| crystal | symmetry | case | functional | remark | result |
|---|---|---|---|---|---|
| YAl7N8 (yttrium aluminum nitride) | Cm | substitutional Zr on the Y site (ZrY) | r2SCAN with HSE06 band edges | further charges may be stable | unpaired-electron count n_unp at a net charge of +1 0.00; unpaired-electron count n_unp at a net charge of 0 1 |
| Ca4As3 (calcium arsenide) | Pbam | substitutional Ge on the As site (GeAs), 4f position, fractional coordinates 0, 0.5, 0.12 | r2SCAN+rVV10 with HSE06 band edges | further charges may be stable | unpaired-electron count n_unp at a net charge of 0 1; unpaired-electron count n_unp at a net charge of -1 0.00 |
| Mg2BrCl3 | R-3m | Mg interstitial (Mg(i)) | r2SCAN+rVV10 with HSE06 band edges | further charges may be stable | unpaired-electron count n_unp at a net charge of +2 0.00; unpaired-electron count n_unp at a net charge of +1 1; unpaired-electron count n_unp at a net charge of 0 0.00 |
| La2ScAlO6 (lanthanum scandium aluminum oxide) | P21/c | substitutional Eu on the La site (EuLa) | r2SCAN with HSE06 band edges | - | unpaired-electron count n_unp at a net charge of 0 6; unpaired-electron count n_unp at a net charge of -1 7 |
| Mg2InPN4 | Pmn21 | substitutional Fe on the Mg site (FeMg) | r2SCAN with HSE06 band edges | - | unpaired-electron count n_unp at a net charge of +1 5; unpaired-electron count n_unp at a net charge of 0 4 |
| monoclinic ZrO2 | P21/c | Nb on Zr's site | r2SCAN with HSE06 band edges | - | unpaired-electron count n_unp at a net charge of +1 0.00; unpaired-electron count n_unp at a net charge of 0 1; unpaired-electron count n_unp at a net charge of -1 2 |
| MgCdTeSe | R3m | Al on Mg's site | r2SCAN+rVV10 with HSE06 band edges | further charges may be stable | unpaired-electron count n_unp at a net charge of +1 0.00; unpaired-electron count n_unp at a net charge of 0 1 |
| fergusonite LaNbO4 | C2/c | Nb on the La site (NbLa) | r2SCAN with HSE06 band edges | - | unpaired-electron count n_unp at a net charge of +2 0.00; unpaired-electron count n_unp at a net charge of +1 1; unpaired-electron count n_unp at a net charge of 0 2; unpaired-electron count n_unp at a net charge of -1 3 |
| MgGa2SnAs4 (magnesium gallium tin arsenide) | I-42m | vacant Mg site (VMg) | r2SCAN+rVV10 with HSE06 band edges | - | unpaired-electron count n_unp at a net charge of +2 0.00; unpaired-electron count n_unp at a net charge of 0 0.00; unpaired-electron count n_unp at a net charge of -1 1; unpaired-electron count n_unp at a net charge of -2 0.00 |
| Ta2Ni3S8 (tantalum nickel sulfide) | Pbam | substitutional Cl on the S site (ClS), 4h position, fractional coordinates 0.08, 0.36, 0.5 | r2SCAN with HSE06 band edges | further charges may be stable | unpaired-electron count n_unp at a net charge of +1 0.00; unpaired-electron count n_unp at a net charge of 0 1 |
| cubic antiperovskite Sr3BiN | - | vacant Sr site (VSr) | r2SCAN+rVV10 with HSE06 band edges | further charges may be stable | unpaired-electron count n_unp at a net charge of +1 1; unpaired-electron count n_unp at a net charge of -2 0.00 |
| GeO | Pca21 | O vacancy | r2SCAN+rVV10 with HSE06 band edges | further charges may be stable | unpaired-electron count n_unp at a net charge of +1 1; unpaired-electron count n_unp at a net charge of 0 0.00; unpaired-electron count n_unp at a net charge of -2 0.00 |
| CaCu2O4 | I41/a | interstitial O | r2SCAN with HSE06 band edges | - | unpaired-electron count n_unp at a net charge of +1 1; unpaired-electron count n_unp at a net charge of 0 0.00 |
| ScTiSbO6 | P-31c | substitutional Zr on the Sc site (ZrSc) | r2SCAN with HSE06 band edges | - | unpaired-electron count n_unp at a net charge of +1 0.00; unpaired-electron count n_unp at a net charge of 0 1; unpaired-electron count n_unp at a net charge of -1 0.00 |
| InAl3Sb4 (indium aluminum antimonide) | P-43m | substitutional Ce on the In site (CeIn) | r2SCAN+rVV10 with HSE06 band edges | - | unpaired-electron count n_unp at a net charge of 0 1 |
| Rb2Na3ReO6 (rubidium sodium rhenium oxide) | C2/m | Na interstitial (Na(i)) | r2SCAN with HSE06 band edges | further charges may be stable | unpaired-electron count n_unp at a net charge of +1 0.00; unpaired-electron count n_unp at a net charge of 0 1 |